pyrochlore Ru$_{2}$In$_{2}$O$_{7}$ / DFT-r2SCAN / density: 7.25 g/cc / signed distance to the hull of all other phases (positive above): 49 meV/atom / E$_{coh}$: 4.83 eV/atom
InZn$_{3}$Ni$_{4}$ in R-3m / DFT-r2SCAN (remark: elastically unstable) / density: 9.06 g/cc
amorphous P13Te65Se22 / r2SCAN+rVV10 (remark: a learned potential made the glass) / density: 5.173 g/cc / modulus of elasticity in tension: 18.953 GPa / average CN: 2.292 / bond length (mean): 2.644 Å / formation energy per atom: 0.108 eV/atom
GaW in C2/m / DFT-r2SCAN / density: 12.07 g/cc / signed distance to the hull of all other phases (positive above): 84 meV/atom / E$_{coh}$: 5.38 eV/atom / DOS at E$_{F}$: 0.27 per eV per atom
amorphous Si54Al28P18 oxide / r2SCAN+rVV10 (remark: a learned potential made the glass) / density: 2.287 g/cc / modulus of elasticity in tension: 66.107 GPa / mean cation coordination number: 4.029 / bond length (mean): 1.644 Å / formation energy per atom: -2.887 eV/atom
2H-BaNiO3 in P63/mmc / DFT-r2SCAN / density: 6.14 g/cc / E$_{coh}$: 5.00 eV/atom
Nb$_{2}$Zr in P-3m1 / r2SCAN+D4 / density: 7.89 g/cc / signed distance to the hull of all other phases (positive above): 73 meV/atom / DOS at E$_{F}$: 1.22 per eV per atom
Mg3Te2Se in Imm2 / r2SCAN+rVV10 / density: 3.66 g/cc / signed distance to the hull of all other phases (positive above): 19 meV/atom / E$_{coh}$: 3.35 eV/atom